Simulation summary

Crystal & Space group & Method & Total magnetic moment per formula unit [Bohr magnetons] \\
\hline
Cu3Mg5TaN6 & C2 & r2SCAN & 0.00 \\